DFT results

Sr₇Mn₄O₁₃ (No. 14) by DFT-HSE06 → calculated band gap 3.65 eV
InSnBi (No. 107), (100) surface, 3.6 Å thick film by HSEsol → calculated band gap 0.00 eV
LaNiAs (No. 194) by vdW-DF-cx → calculated band gap 0.00 eV
Cs2K2Mg4SbP3 (I4mm) by evGW0@PBEsol → calculated band gap 1.95 eV
NaCa₂Br₅ (No. 63) by DFT-HSE06 → calculated band gap 5.51 eV
cubic HfO₂ (No. 225) by DFT-HSE06 → calculated band gap 5.39 eV [observed: HfO2 (amorphous): band gap 5.7 eV (electron energy loss spectroscopy)]
WRu3 (Pmm2) by DFT-HSE06 → calculated band gap 0.00 eV
Zn2ScGa3O8 (R-3m) by DSH → calculated band gap 5.71 eV
TlSnGaF₆ (No. 143) by DFT-PBEsol → calculated band gap 3.97 eV
MgAl2O4 spinel (Fd-3m) by DFT-HSE06 → calculated band gap 7.18 eV
Rh₀.₂₆₇Pb₀.₇₃₃Se (No. 225), random solid solution by DFT-HSE06 (remark: The cell didn't keep the structure that is given, since its atoms moved up to 1.4 Å from their sites and it was strained by 7%, so its values are those of a distorted form) → calculated band gap 0.55 eV
MnFeB₂ (No. 38), (010) surface, 5.8 Å thick film by DFT-HSE06 → calculated band gap 0.00 eV
CsCeGeSe₄ (No. 4) by DFT-HSE06 → calculated band gap 2.52 eV
V₃O₅F (No. 10) by r2SCAN+U → calculated band gap 0.37 eV
LiHfIrSn (No. 216) by DD-r2SCANH → calculated band gap 2.30 eV
LaNi9Si2 (I41/amd) by DFT-r2SCAN → calculated band gap 0.00 eV
C₅H₁₀N₂O₂ (No. 14) by DFT-HSE06 → calculated band gap 5.81 eV
LiEu(SO₄)₂ (No. 118) by DFT-r2SCAN → calculated band gap 0.68 eV
Ba₂GeSe₄ (No. 40), -1.6% isotropic strain within the (001) plane by DFT-HSE06 → calculated band gap 2.70 eV
Ba₂Se₃ (No. 109) by DFT-HSE06 → calculated band gap 1.55 eV
GeC (No. 136), fixed SiC cell by AM05 → calculated band gap 1.97 eV
InSbSeTe₂ (No. 160), at 2 GPa by rev-vdW-DF2 → calculated band gap 0.00 eV
high-temperature clinopyroxene LiCrSi₂O₆ by r2SCAN+U → calculated band gap 3.71 eV
KBe₂F₅ (No. 5) by DFT-HSE06 → calculated band gap 9.47 eV
BiTi4S8 (F-43m) by DFT-r2SCAN → calculated band gap 0.00 eV
Nd₃CuGeS₇ (No. 173) by an optimally tuned hybrid (remark: 4f levels left out) → calculated band gap 2.91 eV
C₁₆H₁₇ClO₆ (No. 5) by DFT-HSE06 → calculated band gap 4.89 eV
beta-Zr₂O(PO₄)₂ by DFT-HSE06 → calculated band gap 6.03 eV
C9H11N3O2S (P-1) by DFT-HSE06 → calculated band gap 2.80 eV
LaSc2Al3, (110) film, about 12 Å thick (on the ordered crystal's own axes), with In for the outermost Al by DFT-PBEsol → calculated band gap 0.00 eV
V₆Pd₂CuAu (No. 38) by vdW-DF2 → calculated band gap 0.00 eV
BaPt3 (R-3m), -3% uniaxial strain along [11-20] by DFT-PBEsol → calculated band gap 0.00 eV